{"compound": "B₃N₄Sb", "space_group": "P4̄3m, no. 215", "method": "DFT (r2SCAN)", "unit cell volume [Å³]": 67.57, "number of formula units Z": 1}
{"compound": "La3Rh2InGa2", "space_group": "Amm2", "method": "DFT (PBEsol)", "unit cell volume [Å³]": 374.2, "number of formula units Z": 2}